First-principles data

Formula, Symmetry, Functional, Optical dielectric constant, ε0 − ε∞, Optical refractive index, n_max − n_min, Electronic zero-frequency reflectivity R(0), Electronic polarizability αe [Å³ per formula unit]
BaRh2(P2O7)2, P-1, r²SCAN, 3.49, 3.18, 1.87, 0.125, 0.092, 30.1